crystal	symmetry	system	method	min. optical phonon freq. at Γ (imag. as negative) [1/cm]	lattice thermal conductivity at 300 K, averaged over x, y and z [W/(m·K)]	lattice thermal conductivity perpendicular to the c axis at 300 K [W/(m·K)]	c-axis lattice thermal conductivity at 300 K [W/(m·K)]	directionally averaged lattice thermal conductivity at 300 K without isotope scattering [W/(m·K)]
SnSSe	I41md, tetragonal	[110] axis strained uniaxially by +0.5%	r2SCAN	56.10	4.343	4.394	4.242	4.399